Calculated properties

crystal & symmetry & system & theory & electronic specific heat coefficient C$_{el}$/T [mJ/(mol K²)] \\
\hline
Nb1 Pt1 Si1 & P6$_3$mc, no. 186 & same cell size and shape as HfPtSi & PBEsol+DMFT & 11.043 \\
Al2 Co3 Mg1 & - & (110) surface slab, t ≈ 8 Å, outermost Al atoms replaced with In & PBEsol+DMFT & 34.200 \\